At the r2SCAN + spin-orbit coupling level, electron transport in Ba2LaTaO6 (P21/c) shows a S at carrier concentration 1e+18 cm⁻³ and T = 300 K of -579 μV/K, a S at carrier concentration 1e+19 cm⁻³ and T = 300 K of -383 μV/K, a S at carrier concentration 1e+20 cm⁻³ and T = 300 K of -199 μV/K and a S at carrier concentration 1e+21 cm⁻³ and T = 300 K of -76 μV/K. According to r2SCAN + spin-orbit coupling, electron transport in BiCuO2 (C2/m) (remark: The undoped crystal's own electrons and holes change the coefficient by 10 μV/K or more up to 10¹⁸ per cm³ at 900 K, and the second set's often at heavier doping and lower temperature too. Those values hang on the gap, and on giving electrons and holes the same relaxation time. r2SCAN usually makes a gap too narrow. HSE06 gives these bands a gap of 1.86 eV) has a S at carrier concentration 1e+18 cm⁻³ and T = 300 K of -382 μV/K, a S at carrier concentration 1e+19 cm⁻³ and T = 300 K of -194 μV/K and a S at carrier concentration 1e+20 cm⁻³ and T = 300 K of -60 μV/K. At the HSE06 + spin-orbit coupling level, electron transport in γ-indium monoselenide (R3m) shows a S at carrier concentration 1e+18 cm⁻³ and T = 300 K of -231 μV/K, a S at carrier concentration 1e+19 cm⁻³ and T = 300 K of -81 μV/K and a S at carrier concentration 1e+20 cm⁻³ and T = 300 K of -22 μV/K. At the r2SCAN + spin-orbit coupling level, holes in Sr(SCN)2 (C2/c) shows a S at carrier concentration 1e+18 cm⁻³ and T = 300 K of 668 μV/K, a S at carrier concentration 1e+19 cm⁻³ and T = 300 K of 470 μV/K, a S at carrier concentration 1e+20 cm⁻³ and T = 300 K of 273 μV/K and a S at carrier concentration 1e+21 cm⁻³ and T = 300 K of 95 μV/K. At the HSE06 + spin-orbit coupling level, electron transport in ordered Cd0.5Zn0.5O (Pna21) shows a S at carrier concentration 1e+18 cm⁻³ and T = 300 K of -290 μV/K, a S at carrier concentration 1e+19 cm⁻³ and T = 300 K of -120 μV/K and a S at carrier concentration 1e+20 cm⁻³ and T = 300 K of -32 μV/K. At the r2SCAN + spin-orbit coupling level, electron transport in CaAlSiH (P3m1) (remark: The undoped crystal's own electrons and holes change the coefficient by 10 μV/K or more up to 10¹⁸ per cm³ at 600 K and up to 10¹⁹ at 900 K, and the second set's often at heavier doping and lower temperature too. Those values hang on the gap, and on giving electrons and holes the same relaxation time. r2SCAN usually makes a gap too narrow. HSE06 gives these bands a gap of 0.89 eV) shows a S at carrier concentration 1e+18 cm⁻³ and T = 300 K of -540 μV/K, a S at carrier concentration 1e+19 cm⁻³ and T = 300 K of -343 μV/K, a S at carrier concentration 1e+20 cm⁻³ and T = 300 K of -155 μV/K and a S at carrier concentration 1e+21 cm⁻³ and T = 300 K of -34 μV/K. According to r2SCAN + spin-orbit coupling, electrons in Ag3BiS3 (R3c) (remark: The undoped crystal's own electrons and holes change the coefficient by 10 μV/K or more up to 10¹⁹ per cm³ at 900 K, and the second set's often at heavier doping and lower temperature too. Those values hang on the gap, and on giving electrons and holes the same relaxation time. r2SCAN usually makes a gap too narrow. HSE06 gives these bands a gap of 1.28 eV) has a S at carrier concentration 1e+18 cm⁻³ and T = 300 K of -534 μV/K, a S at carrier concentration 1e+19 cm⁻³ and T = 300 K of -337 μV/K, a S at carrier concentration 1e+20 cm⁻³ and T = 300 K of -152 μV/K and a S at carrier concentration 1e+21 cm⁻³ and T = 300 K of -38 μV/K. According to r2SCAN + spin-orbit coupling, electron transport in tantala (Cm) has a S at carrier concentration 1e+18 cm⁻³ and T = 300 K of -651 μV/K, a S at carrier concentration 1e+19 cm⁻³ and T = 300 K of -453 μV/K, a S at carrier concentration 1e+20 cm⁻³ and T = 300 K of -264 μV/K and a S at carrier concentration 1e+21 cm⁻³ and T = 300 K of -107 μV/K. According to HSE06 + spin-orbit coupling, free holes in SrZrN2 (R-3m) has a S at carrier concentration 1e+18 cm⁻³ and T = 300 K of 459 μV/K, a S at carrier concentration 1e+19 cm⁻³ and T = 300 K of 271 μV/K, a S at carrier concentration 1e+20 cm⁻³ and T = 300 K of 117 μV/K and a S at carrier concentration 1e+21 cm⁻³ and T = 300 K of 43 μV/K. According to r2SCAN + spin-orbit coupling, electron transport in tetragonal barium molybdate has a S at carrier concentration 1e+18 cm⁻³ and T = 300 K of -705 μV/K, a S at carrier concentration 1e+19 cm⁻³ and T = 300 K of -507 μV/K, a S at carrier concentration 1e+20 cm⁻³ and T = 300 K of -313 μV/K and a S at carrier concentration 1e+21 cm⁻³ and T = 300 K of -148 μV/K. According to r2SCAN + spin-orbit coupling, free holes in ZnBeS2 (I-42d) has a S at carrier concentration 1e+18 cm⁻³ and T = 300 K of 567 μV/K, a S at carrier concentration 1e+19 cm⁻³ and T = 300 K of 372 μV/K, a S at carrier concentration 1e+20 cm⁻³ and T = 300 K of 198 μV/K and a S at carrier concentration 1e+21 cm⁻³ and T = 300 K of 71 μV/K. At the r2SCAN + spin-orbit coupling level, electrons in alpha-Na2PtO3 (C2/c) shows a S at carrier concentration 1e+18 cm⁻³ and T = 300 K of -631 μV/K, a S at carrier concentration 1e+19 cm⁻³ and T = 300 K of -434 μV/K, a S at carrier concentration 1e+20 cm⁻³ and T = 300 K of -241 μV/K and a S at carrier concentration 1e+21 cm⁻³ and T = 300 K of -83 μV/K. At the r2SCAN + spin-orbit coupling level, electrons in Zn3O(SO4)2 (P21/m) shows a S at carrier concentration 1e+18 cm⁻³ and T = 300 K of -393 μV/K, a S at carrier concentration 1e+19 cm⁻³ and T = 300 K of -203 μV/K and a S at carrier concentration 1e+20 cm⁻³ and T = 300 K of -63 μV/K. According to r2SCAN + spin-orbit coupling, free holes in Ca6Si2O (Fm-3m) (remark: The undoped crystal's own electrons and holes change the coefficient by 10 μV/K or more up to 10¹⁹ per cm³ at 600 K and up to 10²⁰ at 900 K, and the second set's often at heavier doping and lower temperature too. Those values, of which some even have their sign reversed, hang on the gap, and on giving electrons and holes the same relaxation time. r2SCAN usually makes a gap too narrow. HSE06 gives these bands a gap of 0.73 eV) has a S at carrier concentration 1e+18 cm⁻³ and T = 300 K of 743 μV/K, a S at carrier concentration 1e+19 cm⁻³ and T = 300 K of 546 μV/K, a S at carrier concentration 1e+20 cm⁻³ and T = 300 K of 348 μV/K and a S at carrier concentration 1e+21 cm⁻³ and T = 300 K of 151 μV/K. At the HSE06 + spin-orbit coupling level, free holes in LiSrBS3 (Pnma) shows a S at carrier concentration 1e+18 cm⁻³ and T = 300 K of 668 μV/K, a S at carrier concentration 1e+19 cm⁻³ and T = 300 K of 470 μV/K, a S at carrier concentration 1e+20 cm⁻³ and T = 300 K of 278 μV/K and a S at carrier concentration 1e+21 cm⁻³ and T = 300 K of 113 μV/K. At the HSE06 + spin-orbit coupling level, holes in Ba4Sn3O10 (I4/mmm) shows a S at carrier concentration 1e+18 cm⁻³ and T = 300 K of 766 μV/K, a S at carrier concentration 1e+19 cm⁻³ and T = 300 K of 568 μV/K, a S at carrier concentration 1e+20 cm⁻³ and T = 300 K of 369 μV/K and a S at carrier concentration 1e+21 cm⁻³ and T = 300 K of 170 μV/K. According to r2SCAN + spin-orbit coupling, holes in CaAl2Si2-type BaMg2As2 (P-3m1) has a S at carrier concentration 1e+18 cm⁻³ and T = 300 K of 492 μV/K, a S at carrier concentration 1e+19 cm⁻³ and T = 300 K of 301 μV/K, a S at carrier concentration 1e+20 cm⁻³ and T = 300 K of 137 μV/K and a S at carrier concentration 1e+21 cm⁻³ and T = 300 K of 50 μV/K. According to HSE06 + spin-orbit coupling, electrons in Li3BO3 (P21/c) has a S at carrier concentration 1e+18 cm⁻³ and T = 300 K of -453 μV/K, a S at carrier concentration 1e+19 cm⁻³ and T = 300 K of -259 μV/K and a S at carrier concentration 1e+20 cm⁻³ and T = 300 K of -96 μV/K. At the HSE06 + spin-orbit coupling level, electron transport in cesium hexafluoroantimonate (R-3) shows a S at carrier concentration 1e+18 cm⁻³ and T = 300 K of -464 μV/K, a S at carrier concentration 1e+19 cm⁻³ and T = 300 K of -270 μV/K, a S at carrier concentration 1e+20 cm⁻³ and T = 300 K of -104 μV/K and a S at carrier concentration 1e+21 cm⁻³ and T = 300 K of -25 μV/K. At the r2SCAN + spin-orbit coupling level, free holes in tetragonal potassium azide shows a S at carrier concentration 1e+18 cm⁻³ and T = 300 K of 616 μV/K, a S at carrier concentration 1e+19 cm⁻³ and T = 300 K of 418 μV/K, a S at carrier concentration 1e+20 cm⁻³ and T = 300 K of 229 μV/K and a S at carrier concentration 1e+21 cm⁻³ and T = 300 K of 90 μV/K. At the r2SCAN + spin-orbit coupling level, electron transport in Ti2Ru3As2 (R3m) (remark: The undoped crystal's own electrons and holes change the coefficient by 10 μV/K or more up to 10¹⁹ per cm³ at 600 K and up to 10²⁰ at 900 K, and the second set's often at heavier doping and lower temperature too. Those values, of which some even have their sign reversed, hang on the gap, and on giving electrons and holes the same relaxation time. r2SCAN usually makes a gap too narrow. HSE06 gives these bands a gap of 0.86 eV) shows a S at carrier concentration 1e+18 cm⁻³ and T = 300 K of -611 μV/K, a S at carrier concentration 1e+19 cm⁻³ and T = 300 K of -414 μV/K, a S at carrier concentration 1e+20 cm⁻³ and T = 300 K of -230 μV/K and a S at carrier concentration 1e+21 cm⁻³ and T = 300 K of -90 μV/K. At the HSE06 + spin-orbit coupling level, electron transport in AlSnSe (R-3m) shows a S at carrier concentration 1e+21 cm⁻³ and T = 300 K of -37 μV/K. At the HSE06 + spin-orbit coupling level, electrons in MgZnO2 (P3m1) shows a S at carrier concentration 1e+18 cm⁻³ and T = 300 K of -342 μV/K, a S at carrier concentration 1e+19 cm⁻³ and T = 300 K of -159 μV/K and a S at carrier concentration 1e+20 cm⁻³ and T = 300 K of -44 μV/K. According to HSE06 + spin-orbit coupling, electrons in Al2GeO4F2 (Pnma) has a S at carrier concentration 1e+18 cm⁻³ and T = 300 K of -388 μV/K, a S at carrier concentration 1e+19 cm⁻³ and T = 300 K of -199 μV/K and a S at carrier concentration 1e+20 cm⁻³ and T = 300 K of -62 μV/K. According to r2SCAN + spin-orbit coupling, free holes in Ca5MgSe6 (C2/m) has a S at carrier concentration 1e+18 cm⁻³ and T = 300 K of 492 μV/K, a S at carrier concentration 1e+19 cm⁻³ and T = 300 K of 297 μV/K, a S at carrier concentration 1e+20 cm⁻³ and T = 300 K of 123 μV/K and a S at carrier concentration 1e+21 cm⁻³ and T = 300 K of 34 μV/K. According to HSE06 + spin-orbit coupling, holes in Ag2MgGeS4 (Pmn21) has a S at carrier concentration 1e+18 cm⁻³ and T = 300 K of 544 μV/K, a S at carrier concentration 1e+19 cm⁻³ and T = 300 K of 348 μV/K, a S at carrier concentration 1e+20 cm⁻³ and T = 300 K of 174 μV/K and a S at carrier concentration 1e+21 cm⁻³ and T = 300 K of 66 μV/K. According to HSE06 + spin-orbit coupling, electron transport in Ba2Pb (Pnma) has a S at carrier concentration 1e+18 cm⁻³ and T = 300 K of -360 μV/K, a S at carrier concentration 1e+19 cm⁻³ and T = 300 K of -175 μV/K, a S at carrier concentration 1e+20 cm⁻³ and T = 300 K of -62 μV/K and a S at carrier concentration 1e+21 cm⁻³ and T = 300 K of -32 μV/K. According to r2SCAN + spin-orbit coupling, free holes in hexagonal lanthanum bromide has a S at carrier concentration 1e+18 cm⁻³ and T = 300 K of 601 μV/K, a S at carrier concentration 1e+19 cm⁻³ and T = 300 K of 405 μV/K, a S at carrier concentration 1e+20 cm⁻³ and T = 300 K of 223 μV/K and a S at carrier concentration 1e+21 cm⁻³ and T = 300 K of 81 μV/K. At the HSE06 + spin-orbit coupling level, free holes in defect chalcopyrite mercury gallium telluride (I-4) shows a S at carrier concentration 1e+18 cm⁻³ and T = 300 K of 332 μV/K, a S at carrier concentration 1e+19 cm⁻³ and T = 300 K of 172 μV/K, a S at carrier concentration 1e+20 cm⁻³ and T = 300 K of 97 μV/K and a S at carrier concentration 1e+21 cm⁻³ and T = 300 K of 36 μV/K. At the r2SCAN + spin-orbit coupling level, electron transport in AgBSe2 (C2/c) shows a S at carrier concentration 1e+18 cm⁻³ and T = 300 K of -558 μV/K, a S at carrier concentration 1e+19 cm⁻³ and T = 300 K of -361 μV/K, a S at carrier concentration 1e+20 cm⁻³ and T = 300 K of -176 μV/K and a S at carrier concentration 1e+21 cm⁻³ and T = 300 K of -60 μV/K. At the HSE06 + spin-orbit coupling level, electron transport in Mg3Te2Se (Cc) shows a S at carrier concentration 1e+18 cm⁻³ and T = 300 K of -282 μV/K, a S at carrier concentration 1e+19 cm⁻³ and T = 300 K of -113 μV/K and a S at carrier concentration 1e+20 cm⁻³ and T = 300 K of -52 μV/K. At the r2SCAN + spin-orbit coupling level, holes in MgHgS2 (R3m) (remark: The undoped crystal's own electrons and holes change the coefficient by 10 μV/K or more up to 10¹⁸ per cm³ at 900 K, and the second set's often at heavier doping and lower temperature too. Those values hang on the gap, and on giving electrons and holes the same relaxation time. r2SCAN usually makes a gap too narrow. HSE06 gives these bands a gap of 1.68 eV) shows a S at carrier concentration 1e+18 cm⁻³ and T = 300 K of 586 μV/K, a S at carrier concentration 1e+19 cm⁻³ and T = 300 K of 390 μV/K, a S at carrier concentration 1e+20 cm⁻³ and T = 300 K of 203 μV/K and a S at carrier concentration 1e+21 cm⁻³ and T = 300 K of 58 μV/K.